MnRhAs (P6₃mc, #186) by HSE06 (remark: another spin order may be lower) -> total spin moment 3.73 μB per formula unit
NiO (F-43m) by HSE06 (remark: another spin order may be lower) -> total spin moment 2.00 μB per formula unit
SrDy₂O₄ (Pnma, #62) by HSE06 (remark: 4f moments left out) -> total spin moment 0.00 μB per formula unit
Tl₄TiRu₃O₁₄ (R-3m, #166) by r2SCAN -> total spin moment 6.04 μB per formula unit
LaCuZnP₂ (P2₁/m, #11) by PBE -> total spin moment 0.00 μB per formula unit
TiMnAs (P-62m, #189) by PBE -> total spin moment 0.32 μB per formula unit
PtSn₇W₈O₃₂ (C2, #5) by r2SCAN -> total spin moment 0.00 μB per formula unit
Mn2Ni2SnAs (I-42d) by r2SCAN -> total spin moment 7.47 μB per formula unit
Ca₂TiSiO₆ (P2₁/c, #14) by r2SCAN -> total spin moment 0.00 μB per formula unit
CoNi₃ (P4/mmm, #123) by rSCAN -> total spin moment 3.9 μB per formula unit
Hf₃SiO₈ (C2, #5) by HSE06 -> total spin moment 0.00 μB per formula unit
LuSbO₄ (Cmmm, #65) by r2SCAN+rVV10 -> total spin moment 0.00 μB per formula unit